Within PBEsol with the coupling to phonons, Ti6PtTe (Pm-3) is found to have a Sommerfeld coefficient γ of 16.19 mJ/(mol K²).
Within DFT (PBE), AgCu₂Sn (#187) is found to have a volume of 18.5 Å³/atom.
CeMo₂P₂ (#139) was studied in DFT (PBE), where its net moment equals 0.00 μB/atom.
VBr₂Cl (#70) (bands: r2scan) was studied in constrained RPA (on r2SCAN's bands without spin), where its repulsion U in the frontier d bands by constrained RPA equals 3.5 eV, its Hund's coupling J in the frontier d bands by constrained RPA equals 0.42 eV, its ratio U/W of the frontier d bands by constrained RPA equals 4.78 and its ratio of the cost of moving an electron between two ions to its orbitals' spread by hopping equals 3.02.